Computed values

Within r2SCAN+U, Mn$_{3}$O$_{5}$F in C2/m is found to have a zz component of the F electric-field-gradient tensor in its principal axis system of 10.8 ×10²¹ V/m² and an EFG asymmetry (F) of 0.90. La2Cu3GaSn4 in P-4m2 was studied in r2SCAN meta-GGA, where its zz component of the La electric-field-gradient tensor in its principal axis system equals 4.43 ×10²¹ V/m², its EFG asymmetry (La) equals 0.74, its absolute value of eQV_zz/h at the lanthanum nucleus equals 22.1 MHz, its highest La NQR frequency equals 4.45 MHz, its zz component of the Ga electric-field-gradient tensor in its principal axis system equals -5.13 ×10²¹ V/m² and its EFG asymmetry (Ga) equals 0.00. BaPd in P63/mmc was studied in r2SCAN meta-GGA, where its zz component of the Ba electric-field-gradient tensor in its principal axis system equals 10.1 ×10²¹ V/m², its EFG asymmetry (Ba) equals 0.00, its absolute value of eQV_zz/h at the barium nucleus equals 57.8 MHz, its highest Ba NQR frequency equals 28.9 MHz, its zz component of the Pd electric-field-gradient tensor in its principal axis system equals -15.4 ×10²¹ V/m² and its EFG asymmetry (Pd) equals 0.00. Within r2SCAN meta-GGA, Pt$_{12}$RhMn$_{3}$ in P4/mmm is found to have a zz component of the Rh electric-field-gradient tensor in its principal axis system of 1.54 ×10²¹ V/m² and an EFG asymmetry (Rh) of 0.00. Cd$_{5}$AgCl$_{12}$ in C2/m was studied in r2SCAN+rVV10, where its zz component of the Ag electric-field-gradient tensor in its principal axis system equals -12.6 ×10²¹ V/m² and its EFG asymmetry (Ag) equals 0.14. Within r2SCAN+rVV10, HfTeS in C2/m is found to have a zz component of the Te electric-field-gradient tensor in its principal axis system of -4.18 ×10²¹ V/m², an EFG asymmetry (Te) of 0.69, a zz component of the S electric-field-gradient tensor in its principal axis system of -1.48 ×10²¹ V/m², an EFG asymmetry (S) of 0.56, an absolute value of eQV_zz/h at the sulfur nucleus of 2.48 MHz and a highest S NQR frequency of 1.30 MHz. Within r2SCAN meta-GGA, AlGa$_{3}$Mg in Cmce is found to have a zz component of the Mg electric-field-gradient tensor in its principal axis system of -0.76 ×10²¹ V/m², an EFG asymmetry (Mg) of 0.05, an absolute value of eQV_zz/h at the magnesium nucleus of 3.65 MHz, a highest Mg NQR frequency of 1.09 MHz, a zz component of the Al electric-field-gradient tensor in its principal axis system of -2.05 ×10²¹ V/m² and an EFG asymmetry (Al) of 0.06. CsGeIBr$_{2}$ in P4/mmm was studied in r2SCAN+rVV10, where its zz component of the Cs electric-field-gradient tensor in its principal axis system equals 1.32 ×10²¹ V/m², its EFG asymmetry (Cs) equals 0.00, its absolute value of eQV_zz/h at the cesium nucleus equals 0.109 MHz, its highest Cs NQR frequency equals 0.023 MHz, its zz component of the Ge electric-field-gradient tensor in its principal axis system equals -2.69 ×10²¹ V/m² and its EFG asymmetry (Ge) equals 0.00. Be$_{2}$TeSe in I-42d was studied in r2SCAN meta-GGA, where its zz component of the Be electric-field-gradient tensor in its principal axis system equals -0.022 ×10²¹ V/m², its EFG asymmetry (Be) equals 0.52, its absolute value of eQV_zz/h at the beryllium nucleus equals 0.028 MHz, its highest Be NQR frequency equals 0.015 MHz, its zz component of the Te electric-field-gradient tensor in its principal axis system equals -2.13 ×10²¹ V/m² and its EFG asymmetry (Te) equals 0.00. HfAc$_{2}$Tl$_{2}$S$_{6}$ in C2/m was studied in r2SCAN+rVV10, where its zz component of the Tl electric-field-gradient tensor in its principal axis system equals -7.10 ×10²¹ V/m², its EFG asymmetry (Tl) equals 0.19, its zz component of the Ac electric-field-gradient tensor in its principal axis system equals 18.3 ×10²¹ V/m², its EFG asymmetry (Ac) equals 0.35, its zz component of the Hf electric-field-gradient tensor in its principal axis system equals 0.41 ×10²¹ V/m² and its EFG asymmetry (Hf) equals 0.28. Al$_{3}$InAu$_{2}$Ca$_{2}$ in Cm was studied in r2SCAN meta-GGA, where its zz component of the In electric-field-gradient tensor in its principal axis system equals -4.65 ×10²¹ V/m², its EFG asymmetry (In) equals 0.60, its absolute value of eQV_zz/h at the indium nucleus equals 86.7 MHz and its highest In NQR frequency equals 14.0 MHz. Within r2SCAN+rVV10, TiTa2Se6 in C2/m is found to have a zz component of the Ti electric-field-gradient tensor in its principal axis system of -3.18 ×10²¹ V/m², an EFG asymmetry (Ti) of 0.19, an absolute value of eQV_zz/h at the titanium nucleus of 19.0 MHz, a highest Ti NQR frequency of 4.05 MHz, a zz component of the Ta electric-field-gradient tensor in its principal axis system of -16.4 ×10²¹ V/m² and an EFG asymmetry (Ta) of 0.07.